Task: estimate the r2SCAN+rVV10 result for Y8Sn3GeTe4 [R-3m].
Answer: mean atomic volume 29.2 Å³ per atom

Task: estimate the r2SCAN+rVV10 with HSE06 band edges result for V on Zr's site in perovskite BaZrS3 [Pnma].
Answer: ZPL energy for electron capture by the +1 charge state 0.95 eV, relaxation energy for electron capture in charge state +1 0.57 eV, avg. phonon energy (e⁻ capture at q = +1) 32 meV, lower-bound estimate of the Huang–Rhys parameter S for electron trapping in charge state +1 17.9 and classical barrier for nonradiative electron capture in the +1 charge state 0.06 eV